Sc2InN3 in No. 119 by PBEsol → lowest optical phonon at the zone centre (negative if imaginary) 123.7 cm⁻¹, mean lattice thermal conductivity at 300 K 42.13 W/(m K), lattice thermal conductivity across the c axis at 300 K 52.46 W/(m K), mean lattice thermal conductivity at 300 K with a single isotope of each element 42.25 W/(m K)
AgY2Cd in No. 123, at the lattice parameters of MgY2Ag by PET-MAD-S 1.6 (machine-learned potential) → lowest optical phonon at the zone centre (negative if imaginary) 79.52 cm⁻¹
Mo2ZrN3 in No. 155 by MACE-MPA-0 (machine-learned potential) (remark: doubtful: it relaxed to a cell whose proportions differ from the given one's by over 8%) → lowest optical phonon at the zone centre (negative if imaginary) -137.2 cm⁻¹
PbMgSSe in P-4m2, on the lattice of CdMgSSe by PET-OMAD-S (machine-learned potential) → lowest optical phonon at the zone centre (negative if imaginary) -76.95 cm⁻¹
AlTaO4 (aluminum tantalate) in No. 12, at the lattice parameters of GaTaO4 by PBEsol → lowest optical phonon at the zone centre (negative if imaginary) 94.44 cm⁻¹, mean electronic relative permittivity 3.916, long-wavelength refractive index (mean over directions) 1.979
CdK2O2 in No. 139 by MACE-MPA-0 (machine-learned potential) → lowest optical phonon at the zone centre (negative if imaginary) 81.84 cm⁻¹
AuCuIn2 in No. 38 by PBEsol → lowest optical phonon at the zone centre (negative if imaginary) 49.65 cm⁻¹
LiAgS in Cmme by MACE-MPA-0 (machine-learned potential) → lowest optical phonon at the zone centre (negative if imaginary) 49.59 cm⁻¹
VZn3 in Fm-3m by HISS → lowest optical phonon at the zone centre (negative if imaginary) 155.0 cm⁻¹
ordered In0.5Ga0.5Se0.5Te0.5 in No. 156, biaxially strained by -0.5% in the (0001) plane by MACE-MPA-0+D3(BJ) (machine-learned potential) → lowest optical phonon at the zone centre (negative if imaginary) 16.59 cm⁻¹
ZnB2O4 (zinc metaborate) in No. 15 by PBEsol+U → lowest optical phonon at the zone centre (negative if imaginary) 135.8 cm⁻¹
ordered Rb0.5K0.5ZnP in No. 164 by LDA → lowest optical phonon at the zone centre (negative if imaginary) 63.13 cm⁻¹